Simulation summary

compound, symmetry, theory, result, measured
lanthanum silicide LaSi2, C2/m, r²SCAN, energy above hull 91 meV/atom; cohesive energy 5.04 eV/atom; states at Fermi level 0.23 per eV per atom; unenhanced Sommerfeld coefficient 1.62 mJ/(mol K²); density 4.78 g/cm³, "LaSi2 (ThSi2 type, I41/amd): Sommerfeld coefficient = 6 mJ/(mol K²) (polycrystal), density = 4.95 g/cm³ (X-ray density)"
Sr-Pd-Al compound SrPdAl9, P63/mmc, r²SCAN, energy above hull 15 meV/atom; cohesive energy 3.77 eV/atom; states at Fermi level 0.28 per eV per atom; unenhanced Sommerfeld coefficient 7.4 mJ/(mol K²); density 3.52 g/cm³, -
Y-Ni-In compound YNi8In3, R3m, r²SCAN, energy above hull 66 meV/atom; cohesive energy 4.24 eV/atom; states at Fermi level 0.79 per eV per atom; unenhanced Sommerfeld coefficient 22.3 mJ/(mol K²); density 8.96 g/cm³, -
MgHf3P4, P2/c, r²SCAN, energy above hull 25 meV/atom; cohesive energy 5.52 eV/atom; states at Fermi level 0.32 per eV per atom; unenhanced Sommerfeld coefficient 6.08 mJ/(mol K²); density 7.84 g/cm³; formation energy with spin-orbit coupling -1.229 eV/atom, -
barium zinc germanide Ba2ZnGe3, Fmmm, r²SCAN, energy above hull 19 meV/atom; cohesive energy 3.47 eV/atom; states at Fermi level 0.47 per eV per atom; unenhanced Sommerfeld coefficient 6.60 mJ/(mol K²); density 5.63 g/cm³, -
CaNi4SbAs2, P4/mmm, r²SCAN, energy above hull 85 meV/atom; cohesive energy 4.08 eV/atom; states at Fermi level 0.62 per eV per atom; unenhanced Sommerfeld coefficient 11.68 mJ/(mol K²); density 7.01 g/cm³; formation energy with spin-orbit coupling -0.454 eV/atom, -
Ti-Pd-Al compound Ti3Pd2Al2, R-3m, r²SCAN, energy above hull 32 meV/atom; cohesive energy 4.78 eV/atom; states at Fermi level 0.33 per eV per atom; unenhanced Sommerfeld coefficient 5.53 mJ/(mol K²); density 6.18 g/cm³, -
LaYSb, P4/nmm, r2SCAN+rVV10, energy above hull 4 meV/atom; cohesive energy 4.83 eV/atom; states at Fermi level 0.74 per eV per atom; unenhanced Sommerfeld coefficient 5.25 mJ/(mol K²); density 6.23 g/cm³; formation energy with spin-orbit coupling -1.040 eV/atom, -
La-Y-Ga compound LaY2Ga, P4/mmm, r²SCAN, energy above hull 73 meV/atom; cohesive energy 4.09 eV/atom; states at Fermi level 0.55 per eV per atom; unenhanced Sommerfeld coefficient 5.20 mJ/(mol K²); density 5.54 g/cm³, -
Ca2MnAlO5, Ima2, r2SCAN+U, energy above hull 3 meV/atom; states at Fermi level 0.06 per eV per atom; unenhanced Sommerfeld coefficient 1.26 mJ/(mol K²); density 3.73 g/cm³, -
AmSe2I2, P-1, r2SCAN+rVV10, energy above hull 66 meV/atom; cohesive energy 3.16 eV/atom; states at Fermi level 0.30 per eV per atom; unenhanced Sommerfeld coefficient 3.60 mJ/(mol K²); density 6.21 g/cm³; formation energy with spin-orbit coupling -0.995 eV/atom, -
Mn-Cu-Au compound MnCuAu4, C2/m, r²SCAN, energy above hull 25 meV/atom; cohesive energy 3.62 eV/atom; states at Fermi level 0.35 per eV per atom; unenhanced Sommerfeld coefficient 4.86 mJ/(mol K²); density 15.47 g/cm³; formation energy with spin-orbit coupling -0.160 eV/atom, -